DFT results

BaGeOF4 in Pbcm / r²SCAN shifted to the HSE06 gap / refractive index along the a axis at 589 nm 1.58 / refractive index at 589 nm for light polarized along b 1.59 / nc(589 nm) 1.60
CdHgZn3S5 in R3m / r²SCAN+D3(BJ)-ATM+SOC / atomic volume 21.6 A^3/atom
cubic LaSb (100)/tetragonal SnO2 (110) junction / r²SCAN+rVV10 (remark: this method failed a lab check: work of separation) / W_sep 1.36 J m-2
Ba2Cr3As2O2 in I4/mmm / DFT (r2SCAN) (remark: without LO-TO splitting) / maximum zone-center phonon frequency (no LO-TO splitting) 436 cm-1
Ti2In2N in R-3m, (10-11) surface, 8.1 Å film / HISS (remark: doubtful: it includes the strain energy of another functional's geometry) / surface energy per unit area 1.69 J m-2
Zr6O11 in Pmm2 / r²SCAN+SOC (remark: The undoped crystal's own electrons and holes change the coefficient by 10 μV/K or more up to 10¹⁸ per cm³ at 600 K and up to 10¹⁹ at 900 K, and the second set's often at heavier doping and lower temperature too. Those values hang on the gap, and on giving electrons and holes the same relaxation time. r2SCAN usually makes a gap too narrow. HSE06 gives these bands a gap of 1.15 eV) / intrinsic S at 600 K 4 μV/K
hexagonal NiAs (10-10)/triclinic HfZrO4 (001) [baddeleyite (001)] junction / r²SCAN+rVV10 (remark: this method failed a lab check: work of separation) / W_sep 0.59 J m-2
Sc2PdGe in P21/m / DFT (r2SCAN) / total magnetic moment per atom 0.00 Bohr magnetons per atom
Na2Ca3Si3O10 in C2/c / DFT (r2SCAN) / E_hull 0.0 meV atom⁻¹ / E_coh 5.89 eV atom⁻¹ / ρ 2.89 g/cm3
beta-MoGe2 in I4/mmm, at 300 K / DFT (r2SCAN) / frequency at 50% cumulative lattice thermal conductivity 143 cm-1 / frequency at 90% cumulative lattice thermal conductivity 205 cm-1
CuCrSe2 in R3m, at 10 GPa / DFT (LDA) / density of states N(E) averaged over approximately EF ± 0.2 eV 0.296 states/eV per atom / average electron speed at the Fermi level 2.138 10⁵ m/s / spin polarisation near the Fermi level 30.62 % / maximum local spin moment 2.627 μ_B
Al2Se5 in C2/m, -2% uniaxial strain along [010] / HSE06+D3(BJ) / lowest Γ-point phonon frequency excluding acoustic modes (imaginary reported as negative) -83.36 cm-1
ZrP2O7 in Pnnm, F on the O site, Wyckoff site 8h, x = 0.2, y = 0.93, z = 0.27 / DD-RSH-CAM (remark: The perfect crystal gains by a distortion that a defect or a carrier set off in another calculation, so it is probably unstable at 0 K, and these numbers are for the undistorted form) / trap level Et − Ev (+1/-1) 6.23 eV / trap depth Ec − Et (+1/-1) 2.79 eV
Ag2CdGeS4(103) surface in I-42m, Ag termination above S, from the bulk band edges / hybrid DFT (HSE06) / surface electron affinity 4.55 eV
AgCo3Pd2Se8 in R3m / DFT (r2SCAN) / ε2 at 0.5 eV excluding the intraband (Drude) term 20 / ε2 at 0.75 eV excluding the intraband (Drude) term 32 / ε2 at 1 eV excluding the intraband (Drude) term 17 / ε2 at 1.25 eV excluding the intraband (Drude) term 20 / ε2 at 1.5 eV excluding the intraband (Drude) term 19 / ε2 at 2 eV excluding the intraband (Drude) term 18
YCuSi in P63/mmc / DFT (r2SCAN) / electric field gradient Vzz at Y -1.44 ×10²¹ V/m² / EFG asymmetry parameter η at the Y site 0.00 / electric field gradient Vzz at Cu 7.30 ×10²¹ V/m² / EFG asymmetry parameter η at the Cu site 0.00 / magnitude of CQ(Cu) 38.8 MHz / highest-frequency Cu NQR line 19.4 MHz